Zn2GeSiSb2As2 in C2; PBE0; alloy formation enthalpy from the I-4 parent compounds Zn2GeSiAs4 and Zn2GeSiSb4 32.93 meV/atom